Simulation summary

formula  space group  theory  photon energy hν at the 1 per micron onset of direct absorption [eV]  computed absorption onset relative to the band gap [eV]  photon energy hν at the 10 per micron onset of direct absorption [eV]  direct absorption coefficient at 589 nm [per μm]  photovoltaic efficiency limit of a 0.5 μm film from direct optical transitions [%]
monoclinic BaCuBe2F8  #12  r²SCAN shifted to the HSE06 gap  7.73  2.95  7.84  0.00  0.0
monoclinic NiGa2TeO6  #15  r²SCAN+U shifted to the HSE06 gap  4.04  0.11  4.13  0.00  0.0